Calculated properties

LiMg2Pt5 in I4/mmm was studied in DFT (r2SCAN), where its Fermi-level density of states g(EF) in the presence of SOC equals 0.49 per eV per atom and its spin-orbit-corrected cohesive energy E_coh equals 4.52 eV atom⁻¹.
Within DFT (r2SCAN), Sr2HfPt4Ga3 in P-4m2 is found to have a Fermi-level density of states g(EF) in the presence of SOC of 0.62 per eV per atom.
RhPdZnSn in I-4m2 was studied in DFT (r2SCAN), where its Fermi-level density of states g(EF) in the presence of SOC equals 0.38 per eV per atom.
Au2Zn in Cmcm was studied in DFT (r2SCAN), where its Fermi-level density of states g(EF) in the presence of SOC equals 0.23 per eV per atom.
Au2InBi in Pmmn was studied in DFT (r2SCAN), where its Fermi-level density of states g(EF) in the presence of SOC equals 0.35 per eV per atom.
Within DFT (r2SCAN), MgPt2 in Cmcm is found to have a Fermi-level density of states g(EF) in the presence of SOC of 0.46 per eV per atom and a spin-orbit-corrected cohesive energy E_coh of 4.64 eV atom⁻¹.
Within DFT (r2SCAN), Ta5Nb2 in I4/mmm is found to have a Fermi-level density of states g(EF) in the presence of SOC of 1.31 per eV per atom and a spin-orbit-corrected cohesive energy E_coh of 7.19 eV atom⁻¹.
Within DFT (r2SCAN), Pd5Au2Bi in I4/mmm is found to have a Fermi-level density of states g(EF) in the presence of SOC of 0.53 per eV per atom.
Rh6IrZn in P4/mmm was studied in DFT (r2SCAN), where its Fermi-level density of states g(EF) in the presence of SOC equals 0.87 per eV per atom and its spin-orbit-corrected cohesive energy E_coh equals 5.03 eV atom⁻¹.
Within DFT (r2SCAN), NiPtAu2Sn6 in P2_1/c is found to have a Fermi-level density of states g(EF) in the presence of SOC of 0.36 per eV per atom.
Within r2SCAN+rVV10, PtTi2Te6 in P-31m is found to have a Fermi-level density of states g(EF) in the presence of SOC of 0.39 per eV per atom.
Within DFT (r2SCAN), PdPt15Cu4 in P4/mmm is found to have a Fermi-level density of states g(EF) in the presence of SOC of 0.90 per eV per atom.
Within DFT (r2SCAN), SrMgPtZn2 in Imm2 is found to have a Fermi-level density of states g(EF) in the presence of SOC of 0.42 per eV per atom.
Within DFT (r2SCAN), Ag3SnI2F6 in C2/m is found to have a Fermi-level density of states g(EF) in the presence of SOC of 0.45 per eV per atom.
Within DFT (r2SCAN), Fe2RhAu in Pmmm is found to have a Fermi-level density of states g(EF) in the presence of SOC of 0.76 per eV per atom.
CaPt5Ge2 in Immm was studied in DFT (r2SCAN), where its Fermi-level density of states g(EF) in the presence of SOC equals 0.32 per eV per atom.